Calculated properties

DFT-HSE06 run on Rb₂MnU₃O₁₂ [R-3m] finished: magnitude of the largest Mn magnetic moment within atomic spheres = 2.61 μB
PBEsol+DMFT run on (110)-oriented half-Heusler MnRhSb surface, 6.4 Å thick film finished: largest local d moment surviving at long times in the paramagnet = 3.994 μB, max. instantaneous d moment = 4.076 μB
r2SCAN+rVV10 run on Rb3CuHg2Cl8 [P-3m1] finished: theoretical electronic band gap = 0.59 eV
r2SCAN+rVV10 run on Cs₃Hg₂PaSe₆ [C2/m] finished: mean energy of the filled protactinium 5f states measured from the valence band edge = -0.76 eV, selenium 4p occupation number per atom = 4.8, mean energy of the filled selenium 4p states measured from the valence band edge = -1.41 eV
DFT-HSE06 run on KRb₃Zn₂Se₄ [Cm] finished: theoretical electronic band gap = 3.04 eV
DFT-r2SCAN run on RbK(NO₃)₂ [C2/c] finished: average partial charge on rubidium by Bader partitioning = 0.91 e, average partial charge on potassium by Bader partitioning = 0.90 e, average partial charge on nitrogen by Bader partitioning = 0.88 e, average partial charge on oxygen by Bader partitioning = -0.60 e
r2SCAN+U+rVV10 run on vivianite (Fe₃(PO₄)₂·8H₂O) finished: specific isochoric heat capacity c_v at T = 298 K = 0.953 J/(g K)
DFT-r2SCAN run on Sc₂AgS [Cmcm] finished: DOS(E_F) = 0.51 per eV per atom
DFT-r2SCAN run on KLi₂Cu₃As₂ [R-3m] finished: arsenic 4p occupation number per atom = 4.4, mean energy of the filled arsenic 4p states measured from the valence band edge = -2.65 eV
r2SCANh run on fluorite-type MgF2 [Fm-3m] finished: theoretical smallest direct gap = 9.137 eV; vs experiment: MgF2 (P42/mnm): band gap 12.2 eV
DFT-r2SCAN run on LuCo2Ge2 [I4/mmm], +1.5% uniaxial strain along [001] finished: lowest zone-centre optic mode frequency (negative when imaginary) = 101.5 1/cm
DFT-r2SCAN run on Ba₃Al₁₀GeO₂₀ [C2/m] finished: Pugh's ductility index (B/G) = 1.86, longitudinal wave velocity = 7.40 km s⁻¹, transverse sound velocity = 4.14 km s⁻¹, average acoustic velocity = 4.61 km s⁻¹, T_Debye = 595 K, minimum lattice thermal conductivity κ_min = 1.6 W/(m·K)
DFT-r2SCAN run on AuZn12Ga6 [R-3] finished: real relative permittivity (n² − k²) at 633 nm = -24, optical dielectric constant (imaginary part, 633 nm) = 32
DFT-r2SCAN run on BaPdAgIn [R3m] finished: ⟨V_Bader⟩(Ba) = 30.2 Å^3, ⟨V_Bader⟩(Pd) = 26.6 Å^3, ⟨V_Bader⟩(Ag) = 26.3 Å^3, ⟨V_Bader⟩(In) = 26.4 Å^3
DFT-r2SCAN run on L12 ZrPt₃ [Pm-3m] finished: density of states within about 0.2 eV of the Fermi energy = 0.158 states/eV per atom, mean Fermi speed = 3.885 10⁵ m/s, polarization-averaged intraband plasma energy = 2.316 eV, ρ × λ (directional average) = 61.71 10⁻¹⁶ Ω m²
DFT (LDA) run on tantalum metal [Im-3m], (111) biaxial strain, ε = -1% finished: in-plane ρ_0 × λ (⊥ c) = 4.153 10⁻¹⁶ Ω m², c-axis resistivity–mean free path product = 4.080 10⁻¹⁶ Ω m², strain energy = 2.755 meV per atom, average in-plane normal stress (+ tensile, − compressive) = -2.925 GPa
DFT-HSE06 run on La₄Pd₂Zn₂BC [I4/mmm] finished: theoretical electronic band gap = 0.00 eV
DFT-PBEsol run on InAl₄NAs₄ [Imm2] finished: formation energy = -0.37 eV atom⁻¹
r2SCAN+rVV10 run on C11H11ClN2O3 [P-1] finished: elastic constant C24 = -8.2 GPa, elastic constant C25 = -6.4 GPa, elastic constant C26 = 1.6 GPa, elastic constant C34 = -0.2 GPa, elastic constant C35 = -5.8 GPa, elastic constant C36 = 1.2 GPa
derived from HSE06, and from the study of self-trapping (r2SCAN, with the carrier's self-interaction removed), with any spin-orbit correction run on Bi₁₆Ge₂Si₁₀O₄₇(O₂) [P1] finished: theoretical conduction band minimum relative to the small hole polaron level, with any spin-orbit correction to E_g = 1.50 eV
DFT-HSE06 run on MoPdRh₇ [Imm2] finished: density of states within about 0.4 eV of the Fermi energy = 0.611 states/eV per atom
MACE-MPA-0 (machine-learned potential) run on TaCo₃Al₂ [P4/mmm] finished: lowest zone-centre optic mode frequency (negative when imaginary) = 89.21 1/cm
DFT-r2SCAN run on Mo₆AlGe [Pm-3] finished: TCR at 300 K = 0.38 % per K, specific electrical resistance at 77 K = 2.1 uOhm cm, 8 nm wire resistivity at 300 K along the best of three axes = 35 uOhm cm, current-weighted carrier mean free path ℓ (300 K) = 5.8 nm, Drude relaxation time at 300 K = 9.8 fs, κ_el at 300 K from the Wiedemann–Franz relation = 38 W/(m·K)
r2SCAN+U run on Sr₂CoRuO₆ [C2/m] finished: Pugh's ductility index (B/G) = 2.15, longitudinal wave velocity = 6.65 km s⁻¹, transverse sound velocity = 3.56 km s⁻¹, average acoustic velocity = 3.98 km s⁻¹, T_Debye = 518 K, minimum lattice thermal conductivity κ_min = 1.5 W/(m·K)